Simulation summary

## tetragonal InSb₄F₁₃ (I4̄)
r2SCAN shifted to the HSE06 gap results
ordinary refractive index at 589 nm: 1.75
refractive index at 589 nm for light polarized along c: 1.78

## ScPaVO6 (C2)
r2SCAN shifted to the HSE06 gap results
index of refraction at 589 nm along a principal axis tilted 33° from a: 2.21
index of refraction at 589 nm for light polarized 33° from the c-axis: 2.28
refractive index at 589 nm for light polarized along b: 2.31

## V2(PO4)3 (P-1)
r2SCAN+U shifted to the HSE06 gap results
589 nm refractive index along an indicatrix axis inclined at 37° to b: 2.37
index of refraction at 589 nm for light polarized 28° from the c-axis: 2.48
index of refraction at 589 nm along a principal axis tilted 58° from a: 2.81

## monoclinic Ca₂YAgSe₄ (P2/m)
r2SCAN+rVV10 shifted to the HSE06 gap results
index of refraction at 589 nm along a principal axis tilted 51° from a: 2.62
refractive index at 589 nm for light polarized along b: 2.65
index of refraction at 589 nm for light polarized 32° from the c-axis: 2.68

## monoclinic Sb₂Te₃ (C2/m)
r2SCAN+rVV10 shifted to the HSE06 gap results
refractive index at 589 nm for light polarized along b: 5.23
index of refraction at 589 nm for light polarized 22° from the c-axis: 5.18
index of refraction at 589 nm along a principal axis tilted 28° from a: 6.44
expt.: Sb2Te3 (trigonal, R-3m): refractive index 9

## triclinic KFe₂Al₃Si₂O₁₀(OH)₂ (P1)
r2SCAN+U shifted to the HSE06 gap results
refractive index (589 nm, nearly ⊥ ab plane): 1.65
589 nm refractive index along an indicatrix axis inclined at 11° to b: 1.66
index of refraction at 589 nm along a principal axis tilted 20° from a: 1.67

## orthorhombic VTc₂O₉ (Cmc2₁)
r2SCAN+rVV10 shifted to the HSE06 gap results
refractive index for 589 nm light polarised parallel to the a-axis: 4.00
refractive index at 589 nm for light polarized along b: 2.56
refractive index at 589 nm for light polarized along c: 2.32

## trigonal Tl₂Y₂Te₃Se (P3m1)
r2SCAN+rVV10 shifted to the HSE06 gap results
ordinary refractive index at 589 nm: 3.23
refractive index at 589 nm for light polarized along c: 3.35

## monoclinic Na₃Ca₂MoO₆ (C2/m)
r2SCAN+U shifted to the HSE06 gap results
refractive index (589 nm, nearly ⊥ ab plane): 1.97
index of refraction at 589 nm along a principal axis tilted 10° from a: 2.18
refractive index at 589 nm for light polarized along b: 2.23

## monoclinic K₃La₂PmTe₆ (C2/m)
r2SCAN+rVV10 shifted to the HSE06 gap results
refractive index n for 589 nm light polarised normal to (001): 2.57
refractive index at 589 nm for light polarized along b: 2.85
refractive index for 589 nm light polarised parallel to the a-axis: 2.85

## monoclinic LiPu(HF₂)₂F₂ (P2₁/c)
r2SCAN shifted to the HSE06 gap results
refractive index at 589 nm for light polarized along b: 1.46
index of refraction at 589 nm for light polarized 51° from the c-axis: 1.46
index of refraction at 589 nm along a principal axis tilted 31° from a: 1.51

## monoclinic BaInNbO₅ (C2/c)
r2SCAN shifted to the HSE06 gap results
index of refraction at 589 nm along a principal axis tilted 8° from a: 2.07
refractive index at 589 nm for light polarized along b: 2.07
refractive index (589 nm, nearly ⊥ ab plane): 2.11

## monoclinic Li₂P₃ (C2/m)
r2SCAN shifted to the HSE06 gap results
index of refraction at 589 nm along a principal axis tilted 20° from a: 2.98
refractive index at 589 nm for light polarized along b: 3.22
index of refraction at 589 nm for light polarized 44° from the c-axis: 3.50

## monoclinic Rb₃La₂NpSe₆ (C2/m)
r2SCAN+rVV10 shifted to the HSE06 gap results
refractive index n for 589 nm light polarised normal to (001): 2.23
refractive index at 589 nm for light polarized along b: 2.41
refractive index for 589 nm light polarised parallel to the a-axis: 2.55

## Cs3Nb2S11 (P21/c)
r2SCAN+rVV10 shifted to the HSE06 gap results
index of refraction at 589 nm for light polarized 36° from the c-axis: 2.42
refractive index at 589 nm for light polarized along b: 2.49
index of refraction at 589 nm along a principal axis tilted 23° from a: 2.56

## RbK2MoO4 (Fmm2)
r2SCAN+U shifted to the HSE06 gap results
refractive index for 589 nm light polarised parallel to the a-axis: 1.85
refractive index at 589 nm for light polarized along b: 1.89
refractive index at 589 nm for light polarized along c: 1.82

## orthorhombic Rb₃FeS₃ (Cmce)
r2SCAN+rVV10 shifted to the HSE06 gap results
refractive index for 589 nm light polarised parallel to the a-axis: 2.19
refractive index at 589 nm for light polarized along b: 2.04
refractive index at 589 nm for light polarized along c: 2.09

## monoclinic EuGeBr₄ (C2)
r2SCAN+rVV10 shifted to the HSE06 gap results
refractive index at 589 nm nearly normal to the bc plane: 1.96
refractive index at 589 nm for light polarized along b: 2.03
index of refraction at 589 nm for light polarized 9° from the c-axis: 2.07

## tetragonal CsCd₂Zn₂As₃ (P4mm)
r2SCAN+rVV10 shifted to the HSE06 gap results
ordinary refractive index at 589 nm: 3.94
refractive index at 589 nm for light polarized along c: 3.78

## Rb2VTe3 (P-1)
r2SCAN+rVV10 shifted to the HSE06 gap results
index of refraction at 589 nm for light polarized 30° from the c-axis: 2.40
index of refraction at 589 nm along a principal axis tilted 10° from a: 2.46
589 nm refractive index along an indicatrix axis inclined at 40° to b: 3.18

## monoclinic Cs₂PO₄ (P2₁/m)
r2SCAN+rVV10 shifted to the HSE06 gap results
refractive index at 589 nm for light polarized along b: 1.54
index of refraction at 589 nm along a principal axis tilted 23° from a: 1.55
index of refraction at 589 nm for light polarized 43° from the c-axis: 1.71

## C8H3NOS2 (P21/c)
r2SCAN+rVV10 shifted to the HSE06 gap results
index of refraction at 589 nm along a principal axis tilted 25° from a: 1.59
index of refraction at 589 nm for light polarized 22° from the c-axis: 2.23
refractive index at 589 nm for light polarized along b: 2.24

## triclinic TlCaCo₂Br₈ (P1̄)
r2SCAN+U+rVV10 shifted to the HSE06 gap results
index of refraction at 589 nm for light polarized 42° from the c-axis: 1.72
589 nm refractive index along an indicatrix axis inclined at 29° to b: 1.82
index of refraction at 589 nm along a principal axis tilted 40° from a: 2.00

## monoclinic RhV₃O₉ (C2/c)
r2SCAN shifted to the HSE06 gap results
index of refraction at 589 nm along a principal axis tilted 14° from a: 2.50
refractive index at 589 nm for light polarized along b: 2.52
index of refraction at 589 nm for light polarized 50° from the c-axis: 2.57